DFT results

Compound  Symmetry  System  Method  Result
TaFe  R-3m, No. 166  -  DFT (r2SCAN)  largest atomic moment 2.61 μB; magnetisation 0.00 T; size of the spin polarisation at Fermi level 0.00 %; lead of parallel spins over the best other order -29 meV per magnetic atom
ordered BiSeI0.5Br0.5  Pm, No. 6  +2.4% axial strain along [001] at fixed cross-section  r2SCAN+D3(BJ)  lowest optical phonon at the zone centre (negative if imaginary) 37.20 cm⁻¹
ScFe2NiC  P4/mmm, No. 123  -  DFT (r2SCAN)  shear modulus 69.8 GPa; Young's modulus 182 GPa; Poisson ratio 0.31; density 6.41 g/cm³; hydrostatic bulk modulus 156 GPa; universal anisotropy index 0.73
SrLaCuS3  Pnma  at 300 K  DFT (r2SCAN)  cubic forces at classical thermal displacements percent of harmonic 20; four phonon percent of heat carrying phonons scattering 6; tunnelling percent of conductivity 10